First-principles data

Formula; Space group; Method; Result; measured
Au4CuMg2Ca; R-3m; DFT (r2SCAN); "number of electrons in occupied 3d states per Cu atom 9.8; DOS-weighted average of E − EF over occupied Cu 3d states -2.50 eV; number of electrons in occupied 5d states per Au atom 9.8; DOS-weighted average of E − EF over occupied Au 5d states -4.87 eV"; -
hexagonal GST; -; GW (G0W0 from HSE06); "computed minimum direct band gap 0.63 eV; quasiparticle residue at the top of the valence band 0.77; quasi-particle pole strength at the conduction band bottom 0.77"; optical gap = 0.5 eV (hexagonal)